DFT results

Crystal, Space group, System, Method, Remark, Result
Sr6Ca7H26, C2/m, -, DFT (r2SCAN), -, density 2.37 g/cm³; energy above competing phases 130 meV/atom; cohesive energy 2.74 eV/atom
tetragonal Co2Rh4GaAl, "P4/mmm, No. 123", -, DFT (r2SCAN), -, density 9.93 g/cm³
amorphous Ge43Se36Te21, -, -, r²SCAN+rVV10, a learned potential made the glass, density 4.925 g/cm³; Young's modulus 23.733 GPa; mean coordination 2.810; mean bond length 2.529 Å; formation energy -0.084 eV/atom
"aluminum boron zirconium oxide glass (B/(Al+B+Zr) = 0.25, Zr/(Al+B+Zr) = 0.05)", -, -, r²SCAN+rVV10, a learned potential made the glass, density 3.09 g/cm³
Ti4C, R-3m, no spin, DFT (r2SCAN), -, density 4.52 g/cm³; cohesive energy 5.69 eV/atom; states at Fermi level 0.719 per eV per atom
tetragonal Fe4Al3, "I4/mmm, No. 139", -, DFT (r2SCAN), -, density 5.67 g/cm³; energy above competing phases 38 meV/atom; cohesive energy 4.40 eV/atom; states at Fermi level 0.33 per eV per atom
GdZn3O4, P-3m1, -, DFT (r2SCAN), -, density 6.63 g/cm³; energy above competing phases 319 meV/atom; cohesive energy 4.34 eV/atom; states at Fermi level 0.10 per eV per atom
YFeAlSi2, P3m1, -, DFT (r2SCAN), -, density 3.96 g/cm³; energy above competing phases 213 meV/atom; cohesive energy 4.67 eV/atom; states at Fermi level 0.30 per eV per atom